First-principles data

At the EAM (force field) level, L10 CoPt (P4/mmm) shows a volume of the unit cell (2 atoms) of 25.76 Å³ and a volume per atom of 12.88 Å³.

According to DFT (r2SCAN), Ti<sub>5</sub>In (Cmmm, No. 65) has a unit cell volume of 214.1 Å³ and a number of formula units Z of 2.

At the DFT (r2SCAN) level, α-TiAu shows a unit cell volume of 67.32 Å³ and a number of formula units Z of 2.

At the DFT (PBEsol) level, SrPt3Al2 (P6/mmm) shows a unit cell volume of 107.8 Å³ and a number of atoms in the cell of 6.

According to DFT (PBEsol), Pb<sub>8</sub>Se<sub>5</sub>STe<sub>2</sub> (F222, No. 22) has a unit cell volume of 1878 Å³ and a number of formula units Z of 4.

At the PET-OMAD-S (machine-learned potential) level, CuAu-I Al<sub>0.5</sub>Ga<sub>0.5</sub>As shows a cell volume of 91.35 Å³, a number of atoms in the cell of 4 and a volume per atom of 22.84 Å³.

At the SCAN level, Ag8SiS6 (Pna21) (remark: it relaxed far from the starting structure) shows a unit cell volume (Z = 4) of 1180 Å³ and a volume per atom of 19.66 Å³.

At the DFT-LDA level, La2NAs (P3m1) shows a conventional cell volume (Z = 1) of 110.6 Å³.

At the DFT (PBE) level, HfCoSi<sub>2</sub> (Pmma, No. 51) shows a volume of the conventional unit cell (Z = 2) of 119.8 Å³.

At the PET-OMat-S (machine-learned potential) level, NbTi<sub>2</sub>Ru (P4/mmm, No. 123) shows a volume of the conventional unit cell (Z = 1) of 64.56 Å³.

At the DFT (r2SCAN) level, YMg<sub>7</sub>Cu<sub>5</sub> (Imm2, No. 44) shows a unit cell volume (Z = 2) of 454.7 Å³.

According to DFT (r2SCAN), Zr<sub>3</sub>O (P-31c, No. 163) has a cell volume of 288.5 Å³ and a number of formula units Z of 4.

At the DFT (r2SCAN) level, NaFeVSe<sub>3</sub> (P2<sub>1</sub>/m, No. 11) shows a volume of the unit cell (12 atoms) of 251.2 Å³.

At the EAM (force field) level, FeCoPdNi (Pmmm, No. 47) shows a unit cell volume of 49.25 Å³ and a number of atoms in the cell of 4.

At the DFT (r2SCAN) level, Y<sub>2</sub>Th<sub>3</sub>Sn<sub>3</sub> (P6<sub>3</sub>/mcm, No. 193) shows a cell volume of 479.0 Å³ and a number of formula units Z of 2.

At the DFT (r2SCAN) level, B2 PdCu shows a volume of the unit cell (2 atoms) of 26.46 Å³.

At the DFT (r2SCAN) level, Ba<sub>2</sub>RhPtIn<sub>4</sub> (Amm2, No. 38) shows a volume of the conventional unit cell (16 atoms) of 425.4 Å³ and a volume per atom of 26.59 Å³.

According to DFT (r2SCAN), RbCdInI<sub>6</sub> (P312, No. 149) has a volume of the unit cell of 414.6 Å³ and a number of atoms in the cell of 9.

At the DFT (PBEsol) level, TaNbN (P3m1, No. 156) shows a unit cell volume (3 atoms) of 39.90 Å³ and a volume per atom of 13.30 Å³.

At the r2SCAN+U level, Na<sub>2</sub>NiO<sub>2</sub> (Cmc2<sub>1</sub>, No. 36) shows a unit cell volume of 232.2 Å³ and a number of atoms in the cell of 20.

According to DFT (r2SCAN), Sn<sub>2</sub>Co (I4/mcm, No. 140) has a volume of the conventional unit cell (Z = 4) of 216.1 Å³.

According to DFT (r2SCAN), AgZn2AlSe4 (I-42m) has a conventional cell volume (Z = 2) of 378.1 Å³ and a volume per atom of 23.63 Å³.

At the optB88-vdW level, SiSn (Pmma, No. 51) shows a volume of the conventional unit cell of 112.1 Å³ and a number of formula units Z of 2.

According to DFT (r2SCAN), Ag<sub>2</sub>CdO<sub>4</sub> (I4<sub>1</sub>/amd, No. 141) has a volume of the conventional unit cell (28 atoms) of 402.9 Å³.

According to PBE+D4, Cd<sub>5</sub>HgSe<sub>2</sub>Te<sub>4</sub> (P3m1, No. 156) has a unit cell volume of 394.9 Å³ and a number of atoms in the cell of 12.

At the DFT (PBEsol) level, Sr4HfTi3O11 (Pm) shows a conventional cell volume of 246.7 Å³ and a number of atoms in the cell of 19.

According to r2SCAN+U, zinc ferrite (R-3m, No. 166) has a cell volume V (hexagonal axes, 21 atoms) of 236.7 Å³.

According to PBE+U, In<sub>2</sub>CrNiO<sub>6</sub> (P2<sub>1</sub>/c, No. 14) has a unit cell volume (20 atoms) of 218.6 Å³.

At the DFT (r2SCAN) level, ZnAl2SiO6 (C2/c) shows a volume of the conventional unit cell (40 atoms) of 581.2 Å³.

At the r2SCAN+U level, CaYV2O6 (P21) shows a unit cell volume of 220.4 Å³ and a number of formula units Z of 2.

At the DFT (r2SCAN) level, Ti<sub>4</sub>N (Pm-3m, No. 221) shows a volume of the conventional unit cell (Z = 1) of 71.89 Å³.

At the WC level, Na<sub>2</sub>LiPSe<sub>4</sub> (I-4, No. 82) shows a volume of the conventional unit cell of 389.2 Å³, a number of formula units Z of 2 and a volume per atom of 24.33 Å³.